Computed values

Compound  Symmetry  Case  Theory  Remark  Only stable charge [e]
zinc-blende Si0.5Ge0.5  F-43m  B_Ge-O_i associate, compositionally ordered alloy  HSE  shallow levels aren't counted  -1
3C-SiC  F-43m  N on C's site  HSE  shallow levels aren't counted  1